crystal; symmetry; case; functional; first-inflection energy of the sulfur K absorption edge with a full 1s core hole [eV]; position of the lowest-energy peak in the sulfur K-edge X-ray absorption spectrum calculated with a full 1s core hole [eV]; absorption cross-section at the first S K-edge peak with a full core hole [Mb]; S K-edge XANES main peak position with a full core hole [eV]
triclinic Ag1 P1 Rb2 S4; P-1; element: S, hole: whole; r2SCAN, with a whole hole; 2470.8; 2471.3; 0.144; 2471.3